Simulation summary

V₂Ni₃Pd₃ (Pmmm, orthorhombic) ((1,1) superlattice) was studied in r2SCAN meta-GGA, where its average distance d_avg from Pd to the 12 nearest atoms equals 2.639 Å.
Within DFT (PBEsol), Mo₂Pd₃Au₃ (Pmmn, orthorhombic) ((2,2) superlattice) is found to have an average distance d_avg from Pd to the 12 nearest atoms of 2.765 Å.